Compound  Symmetry  Case  Theory  Remark  Surface energy [J/m²]
NbMn2  P63/mmc  (21-30) surface  r2SCAN  -  2.38
Co4Be3Al  Im-3m  (310) surface, no spin  r2SCAN  -  2.88
Pt3Ta19Zn8  Cm, no. 8  (110) slab  r2SCAN  -  2.25
ordered AgIn0.125Ga0.875SeS  P1, no. 1  (11-1) slab  r2SCAN  -  0.39
GaNO3Zn3  P3m1, no. 156  (11-21) slab  r2SCAN  may be polar  1.65
melilite-type Ba2Ge2MgO7  -  (001) slab, terminated by 2 Ba over 2 O  r2SCAN  -  0.91
G-phase Al12Mn  -  (310) slab  r2SCAN  -  1.16
Rb2Ba2Ca3H12  R-3  (11-20) surface  r2SCAN  -  0.46